First-principles data

* Mo2O6·H2O (#146): r2SCAN+rVV10 magnetic moment 0.00 Bohr magnetons per atom
* NaLiAs2Se4 (Pc): r2SCAN+rVV10 magnetic moment 0.00 Bohr magnetons per atom